Computed values

Formula & Space group & Method & Energy width ΔE of the hyperbolic window [eV] & Average interband contribution to Im(ε) in the 800–2500 nm range \\
\hline
Pd$_{5}$Ba & #191 & DFT (r2SCAN) & 0.00 & 31 \\
Ni$_{7}$Y$_{3}$B$_{2}$ & #166 & DFT (r2SCAN) & 0.00 & 37 \\
Ga$_{3}$AgPt$_{4}$Ca$_{2}$ & #115 & DFT (r2SCAN) & 0.00 & 44 \\
Ga$_{2}$PdLu & #63 & DFT (r2SCAN) & 0.00 & 28 \\
Ga$_{2}$CuY$_{2}$ & #12 & DFT (r2SCAN) & 0.00 & 35 \\
Zn$_{3}$CuRh$_{4}$ & #139 & DFT (r2SCAN) & 0.00 & 29 \\
Y2NiPt3Si4 & P-4m2 & DFT (r2SCAN) & 0.00 & 25 \\
InHgNa & #187 & DFT (r2SCAN) & 0.43 & 12 \\
SnPt$_{5}$Pd$_{2}$ & #55 & DFT (r2SCAN) & 0.00 & 69 \\
ordered LaSe$_{0.5}$S$_{0.5}$ & #59 & r²SCAN+rVV10 & 0.00 & 6.5 \\
In$_{2}$Zn$_{2}$Ag$_{4}$Mg$_{3}$ & #164 & DFT (r2SCAN) & 0.00 & 41 \\
RuLaCa$_{2}$ & #63 & r²SCAN+rVV10 & 0.00 & 27 \\
AlCo$_{8}$ & #139 & DFT (r2SCAN) & 0.00 & 47 \\
Zn$_{3}$Sr$_{2}$ & #63 & DFT (r2SCAN) & 0.00 & 30 \\
InZnSr$_{3}$ & #63 & DFT (r2SCAN) & 0.00 & 37 \\
PtAgAu2 & P4/mmm & DFT (r2SCAN) & 0.00 & 18 \\
Y2RuPt3Ga4 & P-4m2 & DFT (r2SCAN) & 0.00 & 33 \\
NiCu$_{2}$Si & #119 & DFT (r2SCAN) & 0.00 & 16 \\
AlPd$_{2}$Sc$_{2}$ & #71 & DFT (r2SCAN) & 0.00 & 29 \\
ZnRhGe & #129 & DFT (r2SCAN) & 0.00 & 24 \\
La2AuSn8 & P4/mmm & DFT (r2SCAN) & 0.00 & 70 \\
CoNiSe$_{4}$ & #10 & r²SCAN+rVV10 & 0.00 & 28 \\
Mg2Ag3Ga & P2/m & DFT (r2SCAN) & 0.00 & 29 \\
Mo$_{7}$Nb$_{3}$ & #12 & DFT (r2SCAN) & 0.00 & 32 \\
Ta$_{2}$HfB$_{6}$ & #191 & DFT (r2SCAN) & 0.00 & 30 \\